First-principles data

Within r2SCAN meta-GGA, CdInPS (R3m, no. 160) (temperature: 300) is found to have a lattice thermal conductivity along the most conductive direction at room temperature (BTE, r2SCAN) of 18.65 W m-1 K-1, an average LTC at room temperature excluding isotope scattering, from r2SCAN Boltzmann transport calculations of 19.00 W m-1 K-1, a 4ph scattering rate Γ_4ph normalised by the total rate for heat-carrying modes at room temperature (BTE with r2SCAN force constants) of 24.0 %, a κ-weighted median phonon MFP (r2SCAN, BTE, 300 K) of 230.3 nm, a phononic thermal conductivity κph parallel to the crystallographic a axis at room temperature from the BTE at the r2SCAN level of 18.65 W m-1 K-1 and a b-axis lattice thermal conductivity at room temperature from the Boltzmann transport equation with r2SCAN of 18.65 W m-1 K-1.